DFT results

Q: What does DFT-r2SCAN give for Ta₂MnCo₉ [P4/mmm]?
A: The average Bader volume of Ta is 12.4 Å³, the average Bader volume of Mn is 10.6 Å³ and the average Bader volume of Co is 11.9 Å³.

Q: What does MACE-MPA-0+D3(BJ) (machine-learned potential) give for ZnHfO₃ [R3c]?
A: The softest optical mode frequency at q = 0 (negative if unstable) is 41.11 cm^-1.

Q: What does DFT-r2SCAN give for the (001) face of TiFe₂Pt [P4/mmm] (TiPt-terminated, with 2 Fe beneath and, on the other side, terminated by 2 Fe, with TiPt beneath)?
A: The mean E_surf is 2.37 J/m2 and the isotropic part of the mean tensile surface stress is 3.1 N/m.

Q: What does DFT-r2SCAN give for ordered Hf₀.₅Zr₀.₅Cu [P4/mmm]?
A: The Hf local moment is 0.22 μ_B, the Zr local moment is 0.53 μ_B and the Cu local moment is 0.09 μ_B.

Q: What does DFT-HSE06 give for Ba₂Sr₂Se₃Te [I4/mmm]?
A: The unit-cell edge length a is 6.616 Å, the lattice parameter c is 13.06 Å, the D_calc is 4.731 g cm⁻³, the average nearest-neighbor distance is 3.228 Å, the minimum distance from Ba to its nearest neighbors is 3.265 Å and the distance from Ba to its farthest first-shell neighbor is 3.308 Å.

Q: What does HISS give for a neutral Te-site vacancy in manganese silicon telluride (Mn₃Si₂Te₆) [P3̄1c] (44-atom supercell) (remark: not the ground state)?
A: The computed largest eigenvalue gap in the neighborhood of the Fermi level is 1.342 eV, the computed E_LUMO − E_HOMO is 1.342 eV, the cell spin magnetic moment is 60 μ_B and the maximum atom-resolved spin moment is 4.741 μ_B.

Task: estimate the DFT-PBEsol result for keithconnite (Pd₂₀Te₇).
Answer: ΔSC 0.096 meV, London magnetic penetration depth 100 nm, coherence length ξ 400 nm, phonon-enhanced Sommerfeld coefficient 46 mJ/(K² mol of formula units), spin-summed Fermi-level DOS 0.48 per eV per atom and free-carrier plasma frequency 2.4 eV

Task: estimate the MS-PBEl result for TaAl₈ [I4/mmm].
Answer: electronic density of states near the Fermi level (within about 0.2 eV) 0.564 states/eV per atom

Task: estimate the DFT-r2SCAN result for TaV₂Rh [P4₂/mmc].
Answer: average Bader volume of Ta 15.0 Å³, average Bader volume of V 11.6 Å³ and average Bader volume of Rh 20.8 Å³

Q: What does r2SCAN + spin-orbit coupling give for cobalt monoboride (CoB) [Pnma] (remark: The undoped crystal's own electrons and holes change the coefficient by 10 μV/K or more up to 10²¹ per cm³ at 300 K, up to 10²¹ at 600 K and up to 10²¹ at 900 K, and the second set's often at heavier doping and lower temperature too. Those values, of which some even have their sign reversed, hang on the overlap, and on giving electrons and holes the same relaxation time. r2SCAN can close a real gap. HSE06 gives these bands a gap of 0.11 eV)?
A: The Seebeck coefficient α at 300 K without doping is 3 μV/K, the Seebeck coefficient α at 600 K without doping is -9 μV/K and the Seebeck coefficient α at 900 K without doping is -26 μV/K.

Q: What does GAM give for TaRu₅Si₄ [P4/mmm]?
A: The softest optical mode frequency at q = 0 (negative if unstable) is 69.95 cm^-1.

Q: What does r2SCAN's bands fitted to HSE06's (with spin-orbit coupling) give for Al₂BiP [I4̄2d]?
A: The energy gap Eg of the band structure used, at the HSE06+SOC level is 1.17 eV.